Simulation summary

Crystal	Symmetry	System	Functional	Remark	Result
tetragonal SRO	#140	(110) plane strained biaxially by -1%	r2SCAN	-	minimum optical phonon frequency ω_min at the Γ point (imaginary modes negative) -107.0 1/cm
Cs2SO3	P-3m1	-	r2SCAN	-	formation energy relative to the convex hull 102 meV atom⁻¹; crystal binding energy relative to isolated atoms 3.98 eV per atom; ρ 4.05 g/cm³
K4La3BiS8	#166	-	r²SCAN+rVV10	-	volume 28.2 Å3/atom
bcc cesium(211) surface	-	terminated by Cs over Cs	r2SCAN	-	outward displacement of the outermost Cs atoms relative to the slab centre -0.18 Å
CsRb2Ag3BiSb	#160	-	HSE06	-	compression modulus 16 GPa
SbTeBr	P3m1	sheet, 2 layers	r²SCAN+D3(BJ)	-	energy of cleavage 0.34 J/m^2
RbZn2(BO3)Cl2	#155	Li substituting for Zn, at the allowed chemical potentials that minimize its formation energy	r²SCAN with HSE06 band edges	further charges may be stable	defect formation energy at the valence band maximum (q = 0) 1.58 eV; defect formation energy at the valence band maximum (q = -1) 3.33 eV
Nb2MoO6	#13	-	r²SCAN+U	-	ΔH_f -2.63 eV per atom
lutetium niobate (LuNbO4)	#13	interstitial Nb	HSE06	-	transition level (+5/+4) above E_v 1.59 eV; transition level (+5/+4) below E_c 3.38 eV; transition level (+4/+3) above E_v 2.41 eV; transition level (+4/+3) below E_c 2.56 eV; triple donor level (+3/+2) above E_v 3.10 eV; triple donor level (+3/+2) below E_c 1.87 eV
C13H12ClNO3S	#2	-	r²SCAN+rVV10	-	formation energy relative to the convex hull 279 meV atom⁻¹; crystal binding energy relative to isolated atoms 4.90 eV per atom; ρ 1.54 g/cm³
I-4 Zr3Te(110)/R-3m Sr2NBr(10-14) interface	-	-	r²SCAN+rVV10	this method failed a lab check: work of separation	work of separation 1.58 J/m^2
Hf2Rh	#139	constrained to the Ti2Rh lattice	r2SCAN	-	density of states N(E) averaged over approximately E_F ± 0.2 eV 0.495 states/eV per atom; avg. Fermi velocity v_F 4.606 10⁵ m/s
MgFeSi2O6	#15	-	r²SCAN+U	-	hole mass parallel to the c-axis 11 m_0
Ba2CuO2Se	#123	-	r2SCAN	-	root mean square atomic displacement (Se, ∥ c, 298 K) 0.112 Å; u_rms,⊥c(Se, 298 K) 0.090 Å
Sr2Pt4Ga3Al	P-4m2	(101) surface, ending in 2 Sr over PtAl and, on the other side, ending in PtGa over PtGa and PtGa	r2SCAN	-	average surface formation energy 1.10 J/m^2; azimuthally averaged mean surface stress (tensile > 0) 0.8 N/m
In2TaCl6	#139	-	r²SCAN+rVV10	-	net magnetic moment μ 0.00 μB per atom
amorphous Ca10Mg10O60Si20	-	Ti substituting for Mg	HSE06	this method missed its lab check; a learned potential made the glass; HSE06 spreads holes too much in silica	standard deviation of the vertical +2 → +1 trap level above the valence band edge, taken over sites 0.23 eV; standard deviation of the vertical +1 → +2 trap level above the valence band edge, taken over sites 0.32 eV; standard deviation of the vertical 0 → +1 trap level above the valence band edge, taken over sites 0.33 eV; standard deviation of the vertical -1 → 0 trap level above the valence band edge, taken over sites 0.40 eV
Sr2Cu2SiGe5	#38	-	r2SCAN	-	ρ 5.880 g/cm³; average nearest-neighbor distance 2.618 Å; a 6.249 Å; b-axis length 6.294 Å; lattice parameter c 9.960 Å; mean distance between the copper site and the 5 closest atoms 2.483 Å
Nb4AlC2P	#187	-	PBEsol	-	minimum optical phonon frequency ω_min at the Γ point (imaginary modes negative) 105.8 1/cm; basal-plane resistivity due to electron-phonon scattering at 300 K 15.92 uOhm cm; phonon-limited resistivity along the c axis at 300 K 59.36 uOhm cm; λ_e-ph 0.387; electron mean free path at 300 K 7.527 nm
Zn2ZrTiO6	#146	-	SevenNet-l3i5+D3(BJ) (machine-learned potential)	-	ΔH_f -2.46 eV per atom
amorphous Nb2O5-TeO2 (molar ratio 29:71)	-	-	r²SCAN+rVV10	a learned potential made the glass	mass density 5.006 g/cm³; Young's modulus of elasticity 56.881 GPa; average cation CN 4.806; mean bond length 1.961 Å; energy of formation ΔE_f -1.955 eV per atom
LaAu2Sn2	I4/mmm	-	r2SCAN	-	per-atom electron population of the occupied La(5d) states 2.0; E_F-referenced center of mass of the occupied La 5d partial DOS -2.52 eV; per-atom electron population of the occupied La(4f) states 0.2; E_F-referenced center of mass of the occupied La 4f partial DOS -1.67 eV; per-atom electron population of the occupied Au(5d) states 9.6; E_F-referenced center of mass of the occupied Au 5d partial DOS -5.08 eV
huntite-type terbium iron borate	-	-	r²SCAN+U	-	total mag. moment w/o 4f contribution 0.00 μB per formula unit
YCoGe2	#63	-	r2SCAN	-	ρ 6.95 g/cm³; formation energy ΔE_cp relative to the most competing phases 7 meV atom⁻¹; crystal binding energy relative to isolated atoms 4.76 eV per atom; N(E_F) 0.43 per eV per atom